When yttrium iron borate [P3$_1$21, trigonal] is calculated with r2SCAN+U, the dE_g/dP is 13.3 meV/GPa, the calculated volume deformation potential of the band gap a$_V$ is -2.11 eV, the calculated direct-gap volume deformation potential a$_V$ is -2.11 eV, the normalized volume derivative of the magnetic moment, (V/M)(dM/dV) is 0.03 and the modulus of hydrostatic compression is 158 GPa.
When B2 MgAg [Pm$\bar{3}$m, cubic] is calculated with GGA-PBE, the elastic constant C$_{33}$ is 80.7 GPa, the elastic constant C$_{44}$ is 48.6 GPa and the elastic constant C$_{66}$ is 48.6 GPa. As measured, it has a C44 of 49.4 GPa (beta', single crystal, 200 K).
When RhPt$_8$Pd$_2$ [C2/m, monoclinic] is calculated with r²SCAN, the shortest interatomic contact is 2.731 Å.
We ran r²SCAN on Mg2AgBi [P4/mmm] and found that its formation energy per atom is -0.11 eV/atom.
When Cs3Rb2AuBi2 [R-3m] is calculated with r2SCAN+rVV10 shifted to the HSE06 gap, the calculated optical absorption onset relative to E$_g$ is 0.57 eV, the direct-transition absorption onset at α = 10 × 10⁴ cm⁻¹ is 1.94 eV, the direct-transition absorption coefficient α(589 nm) is 17 per μm and the photovoltaic efficiency limit of a 0.5 μm film from direct optical transitions is 18.5 %.
We ran r²SCAN on niobium dioxyfluoride [Cc, monoclinic] and found that its electron density-of-states effective mass is 2.9 m_0, its N$_c$ at 300 K is 1.2e+20 per cm³, its spacing of the two lowest CBs is 0.36 eV, its hole effective mass m$_p$* is 2.5 m_0, its density-of-states mass m$_d$* for holes is 9.1 m_0 and its effective valence band density of states (300 K) is 6.9e+20 per cm³.
When V$_2$Mn$_3$CoSi$_2$ [R3m, rhombohedral] is calculated with r²SCAN, the isotropic shear modulus μ (Hill approximation) is 164.8 GPa, the aggregate Young's modulus Y (VRH) is 411.1 GPa, the elastic constant C$_{11}$ is 490.9 GPa, the elastic constant C$_{12}$ is 162.9 GPa, the elastic constant C$_{13}$ is 160.0 GPa and the elastic constant C$_{33}$ is 492.5 GPa.
When BaPd$_4$As$_3$ [P4/mmm, tetragonal] is calculated with r²SCAN, the average volume of barium atoms by Bader partitioning is 27.1 Å³, the average volume of palladium atoms by Bader partitioning is 18.5 Å³ and the average volume of arsenic atoms by Bader partitioning is 21.0 Å³.
When Fe$_{14}$O$_{15}$ [P$\bar{1}$, triclinic] (at 300 K) is calculated with r2SCAN+U, the percentage ratio of third-order to harmonic forces under classical thermal sampling is 19 and the percent of heat-carrying phonon scattering due to four-phonon processes is 5.
When TiPd$_6$Sb [P4/mmm, tetragonal] is calculated with r²SCAN, the shear modulus is 65.2 GPa, the Young's modulus E is 174 GPa, the Poisson's ratio ν is 0.34, the calculated density is 10.8 g/cc, the modulus of hydrostatic compression is 177 GPa and the universal anisotropy factor A$_U$ is 0.47.
When P vacancy in black P [Cmce] is calculated with HSE, the (-/0) charge transition level above the VBM is 0.02 eV.
When the Mössbauer signal from 119Sn nuclei in Mg$_6$AuSn [P4/mmm, tetragonal] is calculated with r²SCAN, the δ(Sn) relative to CaSnO$_3$ or SnO$_2$ is 2.06 mm/s, the quadrupolar splitting for Sn is -0.58 mm/s, the Sn-site V$_{zz}$ is 7.00 ×10²¹ V/m² and the EFG asymmetry parameter η at the Sn site is 0.00.